Compound & Symmetry & Method & Remark & Result \\
\hline
Au2PbS3 & Cc & PET-OMat-S (machine-learned potential) & doubtful & unit cell volume 849.3 Å³; number of formula units Z 4 \\
ScZrPd6 & P4/mmm & DFT (r2SCAN) & - & volume of the unit cell (Z = 1) 126.5 Å³ \\
IrCu3Al4 & P4/mmm & MACE-MPA-0 (machine-learned potential) & - & unit-cell volume 106.1 Å³; number of atoms in the cell 8; volume per atom 13.26 Å³ \\
Bi4Sb3Te & Pm & r2SCAN+rVV10 & - & volume of the unit cell 261.8 Å³; number of formula units Z 1 \\
tarapacaite (K2CrO4) & - & BLYP & it relaxed far from the starting structure & cell volume V 529.5 Å³; number of atoms in the cell 28 \\
BaIn4O7 & Cmcm & DFT (r2SCAN) & - & unit cell volume 676.3 Å³; number of atoms in the cell 48 \\
Ag3Sb & Pmmn & DFT (r2SCAN) & - & unit-cell volume (Z = 2) 156.0 Å³ \\
Na3LiBe2S4 & Cm & DFT (r2SCAN) & - & volume of the conventional unit cell 350.5 Å³; number of atoms in the cell 20 \\
LaAgOS & P4/nmm & PET-MAD-S 1.6 (machine-learned potential) & - & unit cell volume 149.8 Å³; number of formula units Z 2 \\
Tb2Pd2Pb & P4/mbm & DFT (PBE) & - & cell volume V (Z = 2) 230.1 Å³; volume per atom 23.01 Å³ \\
CsKNa2TeSe & Pm & DFT (r2SCAN) & - & conventional cell volume (12 atoms) 416.0 Å³; volume per atom 34.67 Å³ \\
rock-salt HfC & - & PET-OMAD-S (machine-learned potential) & - & cell volume (8 atoms) 97.99 Å³ \\